Simulation summary

According to MACE-MPA-0 (machine-learned potential), a neutral Nb_Ba center (site 1 of 2) in rhombohedral Ba2BiNbO6 (R3) (30-atom cell, from the pure elements) (remark: doubtful: the cells may differ in a second way, such as a distortion that only some of them made, so their differences needn't come from the stated change) has a defect formation energy of 2.53 eV.
According to DFT-r2SCAN, H-type lanthanum pyrosilicate has an ε(0) of 14.2.